At the r²SCAN level, Ag2Ga2AlO5(OH) [P21/m] shows a unit cell volume of 253.7 Å³ and a number of atoms in the cell of 24.
At the r2SCAN+D3(BJ) level, tetrafluorosilane (SiF4) [C2/c, #15] (remark: doubtful) shows a unit cell volume of 271.4 Å³, a number of formula units Z of 4 and a volume per atom of 13.57 Å³.
At the PBEsol+D3 level, Ag2GaBTe3Se [P1, #1] shows a unit cell volume (8 atoms) of 197.9 Å³.
According to PBEsol, HgCd3TeSe3 [R3m, #160] has a unit cell volume (hexagonal axes) of 716.4 Å³ and a number of formula units Z of 3.
At the rev-vdW-DF2 level, tin(II) sulfide (SnS) [Cmc2_1, #36] shows a unit cell volume (8 atoms) of 197.4 Å³ and a volume per atom of 24.67 Å³.
According to r²SCAN, β-cadmium diphosphide has a unit cell volume of 560.9 Å³, a number of atoms in the cell of 24 and a volume per atom of 23.37 Å³.
According to r²SCAN, SnC9Si2 [P-4m2, #115] has a unit cell volume (Z = 1) of 104.0 Å³.
At the r2SCAN+U+rVV10 level, Rb2CrBr4Cl2 [Cmme, #67] shows a unit cell volume (36 atoms) of 1032 Å³ and a volume per atom of 28.67 Å³.
According to PBE, NiZnInSb [P3m1, #156] has a unit cell volume of 79.21 Å³ and a number of atoms in the cell of 4.
At the r²SCAN level, Ti3MnO [Pm-3m, #221] shows a unit cell volume of 68.80 Å³, a number of formula units Z of 1 and a volume per atom of 13.76 Å³.
According to PET-OMat-S (machine-learned potential), AuCu3Zn4 [P4/mmm, #123] has a unit cell volume of 110.5 Å³ and a number of formula units Z of 1.
At the r²SCAN level, CaAl2As2O7 [R-3c] shows a unit cell volume (hexagonal axes) of 1030 Å³ and a number of formula units Z of 6.